Q: What does DFT (r2SCAN) give for W24Mo7Sb (Fm-3m)?
A: The net magnetic moment per f.u. is 0.00 Bohr magnetons.

Task: estimate the DFT (r2SCAN) result for Gd2Mn2Ni6Cu9 (R-3m).
Answer: net magnetic moment per f.u. 0.00 Bohr magnetons